Computed values

## LiSr₂Be(B₂O₅)(BO₃) (space group P2₁/c)
r²SCAN results
unit-cell volume: 687.6 Å³
number of formula units Z: 4
volume per atom: 11.46 Å³

## half-Heusler YPdSb
PBEsol results
cell volume V: 276.1 Å³
number of atoms in the cell: 12

## TiWGeSi₃ (space group C2)
PET-OMat-S (machine-learned potential) results
cell volume V (Z = 2): 172.0 Å³

## Cs₂SnAs₂ (space group Ibam)
HSE06 results
cell volume V (Z = 4): 813.6 Å³

## NiSi2 (space group Fm-3m)
PET-MAD-S 1.6 (machine-learned potential) results
cell volume V: 154.8 Å³
number of atoms in the cell: 12

## TiNbN₂ (space group Imma)
PBE results
unit cell volume (Z = 8): 327.0 Å³

## double perovskite Cs2AgSbCl6 (space group Fm-3m)
PBE results
unit cell volume: 1271 Å³
number of atoms in the cell: 40

## CsNp₂O₇ (space group P4mm)
r²SCAN results
cell volume: 184.6 Å³
number of atoms in the cell: 10
volume per atom: 18.46 Å³

## WNbVCrC₃ (space group Pm)
PBEsol results
unit cell volume: 145.2 Å³
number of atoms in the cell: 14

## Sr₂ZrRuO₆ (space group I4/m)
vdW-DF results
volume of the unit cell (20 atoms): 274.9 Å³

## MgGaTlSe₂Te₂ (space group C2)
r2SCAN+rVV10 results
volume of the unit cell: 423.1 Å³
number of atoms in the cell: 14

## RbKBi₂F₈ (space group C2/m)
PBEsol results
remark: doubtful: two programs disagree under PBEsol
conventional cell volume: 422.8 Å³
number of formula units Z: 2
volume per atom: 17.62 Å³

## Ir3Zn (space group Cmmm)
rVV10 results
unit-cell volume: 119.3 Å³
number of formula units Z: 2

## PdSn₄ (space group P4/nbm)
r²SCAN results
conventional cell volume (10 atoms): 241.4 Å³

## K2ReCl6 (space group P21/c)
r²SCAN results
volume of the unit cell (18 atoms): 486.9 Å³

## collapsed tetragonal calcium iron arsenide (space group I4/mmm)
PET-OMat-S (machine-learned potential) results
volume of the conventional unit cell: 165.5 Å³
number of formula units Z: 2